Computed values

1. half-Heusler ScNiBi: DFT (r2SCAN) volume of the conventional unit cell (12 atoms) 239.4 Å³